Task: estimate the PBEsol+DMFT result for the Zr-Pd-Al compound ZrPdAl (space group P6₃/mmc) (with the lattice vectors of ZrNiAl).
Answer: electronic heat capacity coefficient γ 2.838 mJ/(mol K²)

Task: estimate the PBEsol+DMFT result for VWSe₃Te (space group P3m1).
Answer: electronic heat capacity coefficient γ 21.060 mJ/(mol K²)

Task: estimate the PBEsol+DMFT result for Ti4SnN2O (space group Amm2).
Answer: electronic heat capacity coefficient γ 12.496 mJ/(mol K²)

Task: estimate the PBEsol+DMFT result for a thin (101̄1)-oriented layer of molybdenum oxide (Mo₂O₃) (ca. 10 Å thick, outermost oxygen exchanged for sulfur).
Answer: electronic heat capacity coefficient γ 6.205 mJ/(mol K²)

Q: What does PBEsol+DMFT give for the W-Mo-Co compound W₂Mo₂Co (space group P1)?
A: The electronic heat capacity coefficient γ is 29.415 mJ/(mol K²).

Task: estimate the PBEsol+DMFT result for copper nickel tin selenide (CuNiSnSe₄) (space group Imma).
Answer: electronic heat capacity coefficient γ 8.176 mJ/(mol K²)

Q: What does PBEsol+DMFT give for the (101) face of lanthanum cobalt arsenide (LaCoAs₂) (space group P4/nmm) (film thickness 10.9 Å)?
A: The electronic heat capacity coefficient γ is 8.364 mJ/(mol K²).

In the lab, unstrained VC0.5 (alloy, orthorhombic, Pbcn) shows a Sommerfeld coefficient of 2.27 mJ/(mol K²).
Q: What does PBEsol+DMFT give for CV₂ (space group Pbcn) (-2% strain applied along the [100] axis)?
A: The electronic heat capacity coefficient γ is 4.191 mJ/(mol K²).

Q: What does PBEsol+DMFT give for the La-Ni-Al compound LaNiAl₃ (space group I4̄m2)?
A: The electronic heat capacity coefficient γ is 7.395 mJ/(mol K²).

Q: What does PBEsol+DMFT give for zirconium vanadium boride (Zr₂V₂B₃) (space group C2/m)?
A: The electronic heat capacity coefficient γ is 10.794 mJ/(mol K²).

Task: estimate the PBEsol+DMFT result for the La-Fe-In compound La₃FeIn (space group P4mm).
Answer: electronic heat capacity coefficient γ 12.890 mJ/(mol K²)

Q: What does PBEsol+DMFT give for the (110) face of Pd-Ni compound PdNi₄ (space group I4/m) (film thickness 4.0 Å)?
A: The electronic heat capacity coefficient γ is 223.10 mJ/(mol K²).

Task: estimate the PBEsol+DMFT result for magnesium cobalt arsenide (MgCoAs) (space group Pnma).
Answer: electronic heat capacity coefficient γ 7.698 mJ/(mol K²)

Task: estimate the PBEsol+DMFT result for tantalum niobium tungsten carbide (TaNb₆WC₄) (space group P3m1) ((0001) plane strained biaxially by -1%).
Answer: electronic heat capacity coefficient γ 7.34 mJ/(mol K²)

Task: estimate the PBEsol+DMFT result for LaNi₂PN (space group Cmcm).
Answer: electronic heat capacity coefficient γ 9.800 mJ/(mol K²)

Q: What does PBEsol+DMFT give for the V-Al compound VAl₁₂ (space group Im3̄)?
A: The electronic heat capacity coefficient γ is 25.38 mJ/(mol K²).

Task: estimate the PBEsol+DMFT result for NbTa2Mo5 (space group I4/mmm).
Answer: electronic heat capacity coefficient γ 9.848 mJ/(mol K²)

Q: What does PBEsol+DMFT give for HfNi5As (space group P4/mmm)?
A: The electronic heat capacity coefficient γ is 12.278 mJ/(mol K²).

Task: estimate the PBEsol+DMFT result for the Ni-Ag-Cu compound NiAgCu₆ (space group Pmm2) (+2% equibiaxial strain in (010), other strain components zero).
Answer: electronic heat capacity coefficient γ 10.808 mJ/(mol K²)

Task: estimate the PBEsol+DMFT result for Fe2Co5 (space group C2/m).
Answer: electronic heat capacity coefficient γ 73.22 mJ/(mol K²)

Task: estimate the PBEsol+DMFT result for indium silver cobalt antimonide (In₃Ag₂Co₂Sb₃) (space group P3m1) (under 2 GPa pressure).
Answer: electronic heat capacity coefficient γ 15.43 mJ/(mol K²)

Q: What does PBEsol+DMFT give for Lu₂Pd₂PBiO₂ (space group P4mm)?
A: The electronic heat capacity coefficient γ is 13.048 mJ/(mol K²).

Task: estimate the PBEsol+DMFT result for barium cobalt gold nitride (Ba₂CoAuN) (space group P4/mmm) ((001) plane strained biaxially by -1%).
Answer: electronic heat capacity coefficient γ 25.155 mJ/(mol K²)

Q: What does PBEsol+DMFT give for the (100) face of cobalt silicide (CoSi) (space group Pnma) (film thickness 7.9 Å)?
A: The electronic heat capacity coefficient γ is 11.648 mJ/(mol K²).